Calculated properties

compound; space group; theory; doping-limit window width [eV]
Na3Y4AgSe4S4; Cm; derived from HSE06, and from the study of doping limits (r2SCAN, against HSE06's band edges); 0.52